1. B2O3 in Aea2: r2SCAN meta-GGA shear modulus μ 182 GPa, E 432 GPa; vs measured: B2O3 (amorphous): Young's modulus 17.4 GPa (293 K); B2O3 (amorphous, glass): shear modulus 6.55 GPa (298 K)
2. WSTe in #160, free-standing 2D crystal, 4-layer: HISS (remark: doubtful) surface ionization energy 3.99 eV